Computed values

AgMnF₅ (silver manganese fluoride) [C2/c] by DFT (r2SCAN) → unit-cell volume 388.1 Å³, number of formula units Z 4
Ge₂Te [R3̄m] by r²SCAN+rVV10 → cell volume (hexagonal axes) 931.7 Å³, number of atoms in the cell 36